Simulation summary

Compound  Space group  System  Functional  Remark  Result
ordered MoSe1.5S0.5  P3m1, No. 156  -  HSE06+SOC  -  thermopower S (undoped, a direction, 600 K) -257 μV/K; thermopower S (undoped, a direction, 900 K) -116 μV/K
CaFe2P2  I4/mmm, No. 139  treated as non-magnetic  r2SCAN+rVV10  -  crystallographic density Dx 5.01 g/cm^3; density of states at the Fermi level 0.343 per eV per atom
Hf2Zr  I4/mmm, No. 139  -  DFT-r2SCAN  -  R(450 nm) 48 %; R(550 nm) 49 %; R(633 nm) 58 %; R(650 nm) 60 %
Ag3Br2F6Pb  C2/m, No. 12  -  DFT-r2SCAN  -  Ag 4d orbital occupancy per atom 9.8; occupied Ag 4d band centre relative to EF -2.21 eV; Pb 6s orbital occupancy per atom 0.9; occupied Pb 6s band centre relative to EF -8.25 eV; Pb 6p orbital occupancy per atom 0.7; occupied Pb 6p band centre relative to EF -5.03 eV
HgK2S4Si  C2, No. 5  -  r2SCAN+rVV10  -  mean Bader charge on potassium atoms 0.83 e; mean Bader charge on mercury atoms 0.58 e; mean Bader charge on silicon atoms 2.67 e; mean Bader charge on sulfur atoms -1.22 e
Nb4Ta2W  P-1, No. 2  -  DFT-r2SCAN  -  electric field gradient Vzz at Ta -3.88 ×10²¹ V/m²; Ta quadrupolar asymmetry parameter ηQ 0.91; magnitude of the Ta quadrupole coupling constant 298 MHz; highest nuclear quadrupole resonance frequency of tantalum 58.1 MHz; electric field gradient Vzz at W -5.74 ×10²¹ V/m²; W quadrupolar asymmetry parameter ηQ 0.94
CaSc2Ga6  Immm  -  DFT-r2SCAN  -  calcium 3d density of states at the Fermi energy per eV per calcium atom 0.19; scandium 3d density of states at the Fermi energy per eV per scandium atom 0.52; gallium 4s density of states at the Fermi energy per eV per gallium atom 0.018; gallium 4p density of states at the Fermi energy per eV per gallium atom 0.11
Cs2O7Tl12  P-3, No. 147  -  r2SCAN+rVV10  -  E_above_hull 0.0 meV per atom; cohesive energy (E_coh) 3.18 eV atom⁻¹; crystallographic density Dx 9.08 g/cm^3; heat of formation with spin-orbit effects included -0.747 eV atom⁻¹
amorphous Zr58Ta30Si12 oxide  -  -  r2SCAN+rVV10  a learned potential made the glass  mass density ρm 6.07 g/cm^3
GePt3Sr  Cmcm, No. 63  -  DFT-r2SCAN  metallic, and in good metals electrons carry most of the heat  bulk/shear modulus ratio 4.19; compressional wave velocity 3.73 km s⁻¹; shear wave velocity 1.59 km s⁻¹; average sound velocity 1.79 km s⁻¹; Debye temperature θD 199 K; κph,min 0.53 W/m-K
AlO4V  C2/m, No. 12  substitutional fluorine impurity at the oxygen site, 4i site, fractional coordinates 0.14, 0, 0.01, growth regime where this defect forms most readily  r2SCAN with HSE06 band edges  further charges may be stable  defect formation enthalpy with the Fermi energy at midgap -0.30 eV
AlCuPdZr  P-6m2, No. 187  -  DFT-r2SCAN  -  zirconium 4d density of states at the Fermi energy per eV per zirconium atom 1.25; palladium 4d density of states at the Fermi energy per eV per palladium atom 0.20; copper 3d density of states at the Fermi energy per eV per copper atom 0.18; aluminum 3p density of states at the Fermi energy per eV per aluminum atom 0.50
AgAlCu  Imma, No. 74  at the lattice parameters of PtCuAl  DFT-r2SCAN  -  density of states N(E) averaged over approximately EF ± 0.2 eV 0.202 states/eV per atom
ordered Zr0.5Ti0.5NiCuAl  P-4m2, No. 115  (101) slab, ZrTi termination above Ni  DFT-r2SCAN  -  WF 2.8 eV
IrMo4Nb5  P4/mmm, No. 123  -  DFT-r2SCAN  metallic, and in good metals electrons carry most of the heat  bulk/shear modulus ratio 2.94; compressional wave velocity 5.71 km s⁻¹; shear wave velocity 2.76 km s⁻¹; average sound velocity 3.11 km s⁻¹; Debye temperature θD 362 K; κph,min 0.96 W/m-K
Im-3m Cr(100) on R-3m PdCoO2(01-12)  -  -  r2SCAN+rVV10  -  W_sep 3.15 J m⁻²; minimum interfacial distance 2.02 Å; ΔΦ (Cr relative to PdCoO2) -1.24 eV
grattarolaite (Fe3O7P)  -  P 2p, reference: CoP, in space group 62  DFT-r2SCAN  -  core-level binding energy referenced to the VBM 131.20 eV; core-level shift 1.70 eV; initial-state term of the binding energy shift ΔEB -0.45 eV; screening contribution to ΔEB 2.15 eV
Au4La3Zn4  Immm, No. 71  -  DFT-r2SCAN  -  total DOS at the Fermi energy calculated with SOC 0.64 per eV per atom
AlN4Ti3  Pm-3m, No. 221  dilute limit of Bi doping  DFT-r2SCAN  it replaces Al; with a chemical potential of -2.23 eV for the replaced atom  dissolution energy from the elemental solute 3.17 eV
Ag3As2KRb2  R-3m, No. 166  -  r2SCAN+SOC  -  band gap Eg including spin-orbit coupling (r2SCAN) 1.52 eV
Al2BeC2  I-42d, No. 122  -  DFT-r2SCAN  -  shear modulus G 158 GPa; Young's modulus 365 GPa
AsSbSe3  Pnma, No. 62  interstitial selenium  r2SCAN+rVV10 with HSE06 band edges  -  zero-phonon line for electron capture in charge state +1 0.49 eV; structural relaxation energy after a defect of charge +1 captures an electron 0.39 eV
O10SrV4  P-1, No. 2  -  DFT-r2SCAN  -  K0 102 GPa
Co3Pt  C2/m  -  DFT-r2SCAN  -  intraband plasma frequency 6.38 eV; Fermi-surface rms average of vF 5.10 ×10⁵ m/s; interconnect figure of merit ρλ 7.57 ×10⁻¹⁶ Ω m²; minimum plasma frequency 6.00 eV; ħω_p (max) 6.88 eV; figure of merit ρλ along the optimal transport axis 5.74 ×10⁻¹⁶ Ω m²
GeLi2SSe2  Imm2, No. 44  -  DFT-PBEsol  -  lowest zone-centre optic mode frequency (negative when imaginary) 30.61 cm-1
Br2CaI2In2  C2/m, No. 12  -  r2SCAN+rVV10 shifted to the HSE06 gap  -  long-wavelength refractive index 2.19; high-frequency dielectric constant 4.82; refractive index n (λ = 589 nm) 2.33; long-wavelength birefringence 0.093; optical birefringence at 589 nm 0.131; reciprocal dispersive power 11
GeIn2P4Zn  I-42m, No. 121  (102) slab  DFT-r2SCAN  -  surface energy σ 0.8 J m⁻²
Al4AuSr  Cmcm, No. 63  -  DFT-r2SCAN  -  wavelength of the reflectance dip 520 nm; reflectance at the dip 60 %
ScHf3S6  C2/m  -  DFT-r2SCAN  -  scandium 3d density of states at the Fermi energy per eV per scandium atom 0.70; hafnium 5d density of states at the Fermi energy per eV per hafnium atom 1.00; sulfur 3p density of states at the Fermi energy per eV per sulfur atom 0.11
GaIn4Mg  C2/m, No. 12  -  DFT-r2SCAN  -  calculated band gap Eg 0.0 eV
Mo2IrNiSi2  F-43m  -  PET-OMat-S (machine-learned potential)  -  ΔEf -0.1 eV atom⁻¹
3R-MoSeS  R3m  Cr on Mo's site  r2SCAN+rVV10 with HSE06 band edges  -  zero-phonon line for hole capture in charge state -1 0.80 eV; mean phonon energy ħω for hole capture at q = -1 28 meV